{"compound": "In₃P₆N₁₃", "space_group": "R3m, rhombohedral", "method": "r2SCAN", "total magnetic moment [μB/formula unit]": 0.00}
{"compound": "Sr₂ZrRuO₆", "space_group": "P4/mmm, tetragonal", "method": "RPBE", "remark": "doubtful; another spin order may be lower", "total magnetic moment [μB per formula unit]": 2.06}
{"compound": "CsAgVF₆", "space_group": "Imma, orthorhombic", "method": "PBE+U", "remark": "another spin order may be lower", "total magnetic moment [μB per formula unit]": 1.00}
{"compound": "Co₂ScO₆", "space_group": "P3̄1m, trigonal", "method": "optB86b-vdW+SOC", "remark": "another spin order may be lower", "magnetic moment [μB per formula unit]": 3.00}
{"compound": "KCrP₂SeS₆", "space_group": "C2, monoclinic", "method": "r²SCAN+rVV10", "magnetic moment [μB per formula unit]": 0.00}
{"compound": "Al₃₅As₃₆P", "space_group": "P3̄m1, trigonal", "method": "r2SCAN", "total spin moment per formula unit [μB]": 0.00}
{"compound": "CdGeTeO₆", "space_group": "P312, trigonal", "method": "r2SCAN", "magnetic moment [μB/formula unit]": 0.00}
{"compound": "Pd₈Sb", "space_group": "I4/mmm, tetragonal", "method": "r2SCAN", "net magnetic moment [μB per formula unit]": 0.00}
{"compound": "CuNpCl6", "space_group": "C2/m", "method": "r²SCAN+rVV10", "magnetic moment per formula unit [μB]": 2.0}
{"compound": "Rb₄Au₅", "space_group": "Pmmm, orthorhombic", "method": "r2SCAN", "total spin moment [μB/formula unit]": 0.00}
{"compound": "wurtzite-stannite Cu₂HgSiSe₄", "method": "HSE06", "net magnetisation [μB per formula unit]": 0.00}
{"compound": "RbNa2Th6Mg8P8N6H", "space_group": "I4/mmm", "method": "r2SCAN", "net moment [μB/formula unit]": 0.00}
{"compound": "Sc₃MnN", "space_group": "R3̄c, rhombohedral", "method": "PBEsol+SOC", "remark": "another spin order may be lower", "net magnetic moment [μB/formula unit]": 2.80}
{"compound": "TlNbSeBr4", "space_group": "C2", "method": "r2SCAN", "total spin moment per formula unit [μB]": 0.00}
{"compound": "T′-La2PdO4", "space_group": "I4/mmm", "method": "r²SCAN+rVV10", "magnetic moment per formula unit [μB]": 0.00}
{"compound": "LuThPd₂", "space_group": "Pmc2₁, orthorhombic", "method": "r2SCAN", "magnetic moment per formula unit [μB]": 0.00}
{"compound": "La₄Y₅Sc₂", "space_group": "C2/m, monoclinic", "method": "r2SCAN", "net magnetic moment [μB/formula unit]": 0.00}
{"compound": "Y₄Mg₃Pd", "space_group": "P4/mmm, tetragonal", "method": "r2SCAN", "total spin moment [μB/formula unit]": 0.00}
{"compound": "BaSi₂S₅", "space_group": "R3̄c, rhombohedral", "method": "r2SCAN", "total magnetic moment per formula unit [μ_B]": 0.00}
{"compound": "CdZnSb₃As", "space_group": "P4₁, tetragonal", "method": "r²SCANh", "net magnetisation [μB per formula unit]": 0.00}
{"compound": "Ba₃V₂O₇", "space_group": "I4/mmm, tetragonal", "method": "r2SCAN", "remark": "the magnetic order is undecided", "total spin moment per formula unit [μB]": 2.00}
{"compound": "Na₂Ta₃O₆", "space_group": "P6̄2m, hexagonal", "method": "r²SCAN+rVV10", "magnetic moment [μB per formula unit]": 0.00}
{"compound": "Ca₂TiO₂S₂", "space_group": "I4/mmm, tetragonal", "method": "r2SCAN", "net moment [μB/formula unit]": 0.00}
{"compound": "HfNbB₃", "space_group": "Cmcm, orthorhombic", "method": "r2SCAN", "magnetic moment [μB per formula unit]": 0.00}
{"compound": "NbMn₆FeAs₂", "space_group": "P4mm, tetragonal", "method": "r2SCAN", "total magnetic moment [μB per formula unit]": 14.84}
{"compound": "CrB-type YCo", "space_group": "Cmcm, orthorhombic", "method": "r2SCAN", "net moment [μB/formula unit]": 0.00}
{"compound": "HfTa₂Mo₂Re", "space_group": "P4/mmm, tetragonal", "method": "PBE", "net magnetisation [μB per formula unit]": 0.00}
{"compound": "ZnTa2O6", "space_group": "R3", "method": "r2SCAN", "net magnetic moment [μB/formula unit]": 0.00}
{"compound": "KAgBeF₄", "space_group": "I4̄, tetragonal", "method": "r²SCAN+rVV10", "magnetic moment [μB/formula unit]": 0.00}
{"compound": "La₂Fe₃Sn₅", "space_group": "Pmmm, orthorhombic", "method": "r2SCAN", "remark": "the magnetic order is undecided", "net moment per formula unit [μB]": 7.58}
{"compound": "AuTaO₄", "space_group": "Pmma, orthorhombic", "method": "r2SCAN", "total magnetic moment [μB/formula unit]": 0.00}
{"compound": "MnZn₅In₁₁AlSn₆Sb₂₄", "space_group": "P1, triclinic", "method": "r2SCAN", "magnetic moment [μB per formula unit]": 0.00}